Calculated properties

Q: What does r2SCAN give for trigonal Ga2ZnNiMgLi in P3m1, No. 156?
A: The volume of the conventional unit cell is 89.16 Å³ and the number of formula units Z is 1.

Q: What does revTPSS give for cubic perovskite TiBaO3?
A: The cell volume is 63.80 Å³ and the number of formula units Z is 1.

Task: estimate the r2SCAN result for tetragonal samarium silver selenide (SmAgSe2) in P-42_1m, No. 113.
Answer: volume of the conventional unit cell 206.3 Å³, number of atoms in the cell 8 and volume per atom 25.79 Å³

Task: estimate the PBEsol result for trigonal NbRu2Cu3Al2 intermetallic in P3m1, No. 156.
Answer: conventional cell volume 112.3 Å³ and number of formula units Z 1

Task: estimate the r²SCAN+SOC result for Sc3Ag2RhGe3 in Amm2.
Answer: unit cell volume (18 atoms) 319.1 Å³

Q: What does r2SCAN give for Mg3GaN3 in P4/mmm?
A: The unit-cell volume (Z = 1) is 83.26 Å³.

Q: What does r2SCAN give for LaIr4Sn6 in I-42m?
A: The conventional cell volume is 481.6 Å³ and the number of atoms in the cell is 22.

Q: What does r²SCAN+U give for orthorhombic cesium nickel fluoride (Cs4Ni3F10) in Cmce, No. 64?
A: The cell volume V (68 atoms) is 1221 Å³.

Q: What does r²SCAN+D3(BJ) give for orthorhombic magnesium silver hydride (Mg2AgH5) in Cmcm, No. 63?
A: The conventional cell volume (32 atoms) is 338.1 Å³ and the volume per atom is 10.56 Å³.

Task: estimate the revPBE result for cubic ZrO2 in Fm-3m.
Answer: unit cell volume 136.0 Å³, number of formula units Z 4 and volume per atom 11.33 Å³

Task: estimate the PET-OMat-S (machine-learned potential) result for tetragonal CoZn3 intermetallic in I4/mmm, No. 139.
Answer: conventional cell volume 104.9 Å³, number of atoms in the cell 8 and volume per atom 13.11 Å³

Task: estimate the r2SCAN result for orthorhombic LiBO2 in Pna2_1, No. 33.
Answer: volume of the unit cell 114.7 Å³ and number of atoms in the cell 16

Q: What does r2SCAN give for MgZn3O4 in Cmmm?
A: The unit cell volume is 154.5 Å³ and the number of formula units Z is 2.

Q: What does r2SCAN give for tetragonal ScInP2O8 in I-4m2, No. 119?
A: The conventional cell volume (24 atoms) is 258.0 Å³.

Task: estimate the r2SCAN result for cubic lanthanum indium silicide (La12InSi6) in Im-3, No. 204.
Answer: conventional cell volume (38 atoms) 1181 Å³ and volume per atom 31.08 Å³

Q: What does r²SCAN+U+rVV10 give for orthorhombic thallium manganese chloride (TlMnCl3) in Imma, No. 74?
A: The unit cell volume is 494.4 Å³, the number of atoms in the cell is 20 and the volume per atom is 24.72 Å³.

Q: What does LDA give for tetragonal barium titanium niobium oxide (Ba2TiNbO6) in P4/mmm, No. 123?
A: The cell volume is 128.0 Å³, the number of formula units Z is 1 and the volume per atom is 12.80 Å³.

Q: What does rev-vdW-DF2 give for Cr2Cl3Br3 in R3?
A: The volume of the unit cell (hexagonal axes) is 578.6 Å³ and the number of formula units Z is 3.

Task: estimate the HSE06 result for monoclinic strontium calcium copper oxide (SrCa2Cu3O6) in C2/m, No. 12.
Answer: cell volume (24 atoms) 293.7 Å³

Task: estimate the PBEsol result for trigonal lanthanum yttrium aluminum oxide (La3YAl2O9) in P3m1, No. 156.
Answer: cell volume 199.5 Å³ and number of atoms in the cell 15

Task: estimate the rVV10 result for triclinic Hg3GeS4 in P1, No. 1.
Answer: conventional cell volume 198.4 Å³ and number of formula units Z 1

Q: What does r²SCAN+U give for tetragonal vanadium rhenium fluoride (VReF6) in P4/mmm, No. 123?
A: The cell volume is 127.1 Å³, the number of formula units Z is 1 and the volume per atom is 15.89 Å³.

Task: estimate the PBE+D3(BJ) result for trigonal In2B2N3P in P3m1, No. 156.
Answer: cell volume V (Z = 1) 105.1 Å³

Q: What does r2SCAN give for tetragonal NaPb3 intermetallic in I4/mmm, No. 139?
A: The cell volume V (Z = 2) is 235.3 Å³.